Calculated properties

DFT-r2SCAN gives Sc2RuZn (P4/mmm) a distance to the convex hull of 0.0 meV atom⁻¹, a cohesion energy of 4.52 eV/atom, a DOS at E_F of 0.57 per eV per atom, a bare Sommerfeld coefficient of 5.40 mJ/(mol K²) and a D_calc of 6.09 g cm⁻³. DFT-r2SCAN predicts that La4AuGeO (No. 63) has a distance to the convex hull of 68 meV atom⁻¹, a cohesion energy of 5.10 eV/atom, a DOS at E_F of 0.56 per eV per atom, a bare Sommerfeld coefficient of 9.17 mJ/(mol K²), a D_calc of 7.35 g cm⁻³ and a DFT+SOC formation energy of -1.415 eV/atom. DFT-r2SCAN predicts that Pt2Cu5Ge (No. 55) has a distance to the convex hull of 15 meV atom⁻¹, a cohesion energy of 4.52 eV/atom, a DOS at E_F of 0.36 per eV per atom, a bare Sommerfeld coefficient of 6.72 mJ/(mol K²), a D_calc of 12.57 g cm⁻³ and a DFT+SOC formation energy of -0.173 eV/atom. DFT-r2SCAN predicts that MgPdSn2 (No. 63) has a distance to the convex hull of 92 meV atom⁻¹, a cohesion energy of 3.40 eV/atom, a DOS at E_F of 0.33 per eV per atom, a bare Sommerfeld coefficient of 3.12 mJ/(mol K²), a D_calc of 7.08 g cm⁻³ and a DFT+SOC formation energy of -0.316 eV/atom.